Crystal, Symmetry, Theory, Vzz at the Ca nucleus [×10²¹ V/m²], Ca-site field-gradient asymmetry parameter, Unsigned quadrupole coupling constant (QCC) of Ca [MHz], Highest ν_NQR(Ca) [MHz]
Sr8Ca, I4/mmm, r²SCAN, 0.07, 0.00, 0.072, 0.015